Simulation summary

cubic strontium titanium oxide was studied in AM05, where its volume of the conventional unit cell equals 59.52 Å³ and its number of atoms in the cell equals 5.

In₂AgAsS₂ (I4̄m2) was studied in r²SCAN+rVV10, where its volume of the conventional unit cell (12 atoms) equals 306.2 Å³.